Computed values

## hexagonal VNb₄N₅ in P6̄m2, No. 187
mBEEF results
cell volume (Z = 1): 102.9 Å³

## ZnCu2Ag in P4/mmm
HSE06 results
volume of the conventional unit cell: 56.02 Å³
number of atoms in the cell: 4

## monoclinic Zr₃NiSi₄ in Pm, No. 6
PBEsol results
unit cell volume (Z = 1): 130.0 Å³
volume per atom: 16.25 Å³

## rhombohedral MgGeTe₂ in R3̄m, No. 166
r2SCAN+rVV10 results
unit-cell volume (hexagonal axes): 317.6 Å³
number of atoms in the cell: 12
volume per atom: 26.47 Å³

## rhombohedral MgLuAlO₄ in R3m, No. 160
SevenNet-l3i5 (machine-learned potential) results
unit cell volume (hexagonal axes): 245.5 Å³
number of formula units Z: 3
volume per atom: 11.69 Å³

## thiogallate-type CdAl₂Se₄
r2SCAN+rVV10 results
cell volume (14 atoms): 357.4 Å³

## orthorhombic Ba₃ZnB₅O₁₀(PO₄) in Pmn2₁, No. 31
r2SCAN results
volume of the unit cell: 603.8 Å³
number of atoms in the cell: 48
volume per atom: 12.58 Å³

## monoclinic Zr₂Au₄Zn₃ in C2/m, No. 12
HSE06 results
unit cell volume (Z = 2): 317.8 Å³